Computed values

crystal	symmetry	functional	mass density [g/cm³]	ΔE vs. competing phases [meV per atom]	cohesive energy per atom [eV/atom]
HgFeF5	Immm	r2SCAN	5.52	35	3.51